Computed values

[DFT (r2SCAN)] indium gallium zinc oxide (InGaZnO₄) [P2/m], Fᵢ–N_O complex, atomically ordered alloy (remark: N_O–F_i can rearrange into a lower defect; F_i can rearrange into a lower defect): pair binding energy (N_O× + Fᵢ′ ⇌ (N_O-Fᵢ)′, isolated defects minus complex) = -0.05 eV, pair binding energy (N_O′ + Fᵢ′ ⇌ (N_O-Fᵢ)′′, isolated defects minus complex) = -0.42 eV